Computed values

| crystal | space group | theory | E_g (r2SCAN, no SOC) [eV] | measured |
|---|---|---|---|---|
| wurtzite AlSb | P63mc | r2SCAN | 1.43 | AlSb (sphalerite, F-43m): band gap 1.6 eV (298 K) |
| LiH3F4 | R-3c | r2SCAN | 8.80 | - |
| Ag2PtBr8 | No. 12 | r2SCAN | 1.10 | - |
| Sr3C3H2 | No. 63 | r2SCAN | 1.11 | - |
| HfBr4 | No. 13 | r2SCAN | 3.45 | - |
| C14H11ClN2OS | No. 2 | r2SCAN | 2.50 | - |
| Zn3TeO6 | No. 14 | r2SCAN | 2.02 | - |
| SrPbF6 | No. 225 | r2SCAN | 4.66 | - |